Simulation summary

1. Ti3Pd2PtIn3 [P-62m]: BEEF-vdW volume of the conventional unit cell 164.1 Å³, number of formula units Z 1, volume per atom 18.23 Å³
2. Gd2MgIrO6 [P21/c]: DFT-r2SCAN cell volume V 234.0 Å³, number of formula units Z 2, volume per atom 11.70 Å³